{"formula": "ScPd5Sb", "sg": "#123", "xc": "HSE06 hybrid DFT", "computed band gap with spin-orbit coupling [eV]": 0.00}
{"formula": "Sc4ZnC2Pb", "sg": "#187", "xc": "PET-OMAD-S (machine-learned potential)", "volume [Å³/atom]": 17.5}
{"formula": "Y2NiPd3Ge4", "sg": "P-4m2", "xc": "r2SCAN meta-GGA", "energy of formation [eV/atom]": -0.75}
{"formula": "cadmium sulfide", "sg": "#160", "case": "holes", "xc": "r2SCAN with spin–orbit coupling", "Seebeck coefficient at 300 K (doping 1e+18 per cm³) [μV/K]": 586, "Seebeck coefficient at 300 K (doping 1e+19 per cm³) [μV/K]": 390, "Seebeck coefficient at 300 K (doping 1e+20 per cm³) [μV/K]": 205, "Seebeck coefficient at 300 K (doping 1e+21 per cm³) [μV/K]": 64}
{"formula": "SrLaCu4", "sg": "#47", "xc": "r2SCAN meta-GGA", "elastic constant (C11) [GPa]": 70.5, "elastic constant (C12) [GPa]": 44.9, "elastic constant (C13) [GPa]": 42.9, "elastic constant (C22) [GPa]": 94.2, "elastic constant (C23) [GPa]": 62.1, "elastic constant (C33) [GPa]": 94.7}
{"formula": "Sc5Ge4(001) surface", "sg": "#62", "xc": "r2SCAN meta-GGA", "remark": "perhaps lowered by a distortion", "surface energy [J/m2]": 1.33}
{"formula": "Fe3Pt5CoNi", "sg": "#6", "xc": "TM", "density of states within about 0.2 eV of the Fermi level [states/eV per atom]": 0.702, "spin polarisation near the Fermi level [%]": -46.46, "largest spin moment on one atom [μB]": 3.060}
{"formula": "cesium tribromide", "sg": "#62", "xc": "r2SCAN+rVV10", "hole mass (along a) [m_e]": 1.7, "hole mass (along c) [m_e]": 3.5, "hole mass (along b) [m_e]": 17}
{"formula": "ZnScGaSe3Te", "sg": "#1", "xc": "r2SCAN meta-GGA", "remark": "without LO-TO splitting", "top optical phonon [cm-1]": 278}
{"formula": "MgVO3", "sg": "#63", "xc": "WC", "remark": "doubtful", "mean electron mass [m_e]": 2.21}
{"formula": "BaCo(SeO3)2", "sg": "#15", "xc": "r2SCAN+U", "shear modulus [GPa]": 20.3, "Young's modulus [GPa]": 52.6, "Poisson ratio": 0.30, "density [g/cm³]": 4.52, "hydrostatic bulk modulus [GPa]": 32.8, "universal anisotropy index": 2.3}
{"formula": "BaLaZn3", "sg": "#63", "xc": "r2SCAN+rVV10", "net moment [μB/atom]": 0.00}